r2SCAN+rVV10 predicts that CaY<sub>2</sub>BiPo<sub>2</sub> [P-3m1] has a unit cell volume (Z = 1) of 193.0 Å³.
r2SCAN gives cadmium carbodiimide (CdCN<sub>2</sub>) [R-3m] a unit cell volume (hexagonal axes) of 158.5 Å³ and a number of formula units Z of 3.
r2SCAN predicts that HfTaBe<sub>2</sub>B<sub>2</sub> (hafnium tantalum beryllium boride) [P6<sub>3</sub>/mmc] has a unit cell volume of 126.0 Å³ and a number of atoms in the cell of 12.
PBE predicts that Al<sub>2</sub>SbAs [P-4m2] has a unit cell volume of 107.1 Å³ and a number of formula units Z of 1.
r2SCAN gives MgRh2Sb [P4/mmm] a unit cell volume of 63.04 Å³ and a number of formula units Z of 1.
PBEsol predicts that NbBi<sub>2</sub>O<sub>6</sub> (niobium bismuth oxide) [Pbca] has a unit cell volume of 484.9 Å³, a number of formula units Z of 4 and a volume per atom of 13.47 Å³.
PBEsol predicts that Ni2AuInSb [P3m1] has a unit cell volume of 83.53 Å³, a number of formula units Z of 1 and a volume per atom of 16.71 Å³.
r2SCAN+rVV10 predicts that metaboric acid (HBO<sub>2</sub>) [Pc] has a unit cell volume (16 atoms) of 108.0 Å³.